DFT results

According to r2SCAN+rVV10, Br2H2U in C2/m has a hole effective mass parallel to the layers of 1.9 m_0, a m_dh* of 3.7 m_0, an effective density of states in the valence band at 300 K of 1.8e+20 cm^-3, a VB1–VB2 splitting in the spin channel of the VBM of 0.03 eV and an energy separation between the spin-up and spin-down valence-band maxima of 1.45 eV.